Simulation summary

antifluorite K2S was studied in HSE06, where its unit cell volume equals 407.8 Å³ and its number of atoms in the cell equals 12. Within HSE06, rock-salt YBi is found to have a cell volume (8 atoms) of 250.4 Å³ and a volume per atom of 31.30 Å³. O2 W1 (P21/c) was studied in PBE, where its unit-cell volume (Z = 4) equals 123.0 Å³ and its volume per atom equals 10.25 Å³. Ag5 N1 O4 Se1 (P4/nmm) was studied in mBEEF, where its unit cell volume equals 335.9 Å³ and its number of atoms in the cell equals 22. Within r2SCAN, Tm6 Zn23 (Fm-3m) is found to have a cell volume V of 1923 Å³ and a number of formula units Z of 4. Within HSE06+D3, Eu1 Ge1 K1 S4 (P21) is found to have a unit cell volume (14 atoms) of 340.6 Å³ and a volume per atom of 24.33 Å³. Within r²SCAN+rVV10, Hg1 Na2 S2 (Pbca) is found to have a unit cell volume (Z = 8) of 959.2 Å³. Within r2SCAN, Bi1 Br4 Cu1 (P-1) is found to have a volume of the unit cell (Z = 2) of 373.2 Å³. CsRb3Sc4S8 (R3m) was studied in r²SCAN+rVV10, where its unit cell volume (hexagonal axes) equals 1174 Å³, its number of atoms in the cell equals 48 and its volume per atom equals 24.46 Å³. I8 Mn1 Mo2 (C2/m) was studied in r²SCAN+U+rVV10, where its unit-cell volume (Z = 2) equals 815.5 Å³. F2 Fe1 (C2/m) was studied in r²SCAN+U, where its unit cell volume (24 atoms) equals 292.6 Å³. C1 Cr1 Ni1 (P21/m) was studied in r2SCAN, where its unit cell volume equals 55.92 Å³, its number of atoms in the cell equals 6 and its volume per atom equals 9.320 Å³. weberite (Na2MgAlF7) was studied in r2SCAN, where its unit cell volume (44 atoms) equals 511.7 Å³ and its volume per atom equals 11.63 Å³. Within r2SCAN, Y3Ag2Ga (P4/mmm) is found to have a unit cell volume (Z = 1) of 140.8 Å³. La1 Mg1 O5 V1 (P21/c) was studied in r2SCAN, where its unit cell volume equals 453.4 Å³ and its number of formula units Z equals 4. Cu2 Fr1 Li1 Na2 P2 (C2/m) was studied in PET-MAD-S 1.6 (machine-learned potential) (remark: doubtful: it relaxed to a cell whose proportions differ from the given one's by over 8%), where its cell volume V (16 atoms) equals 398.1 Å³.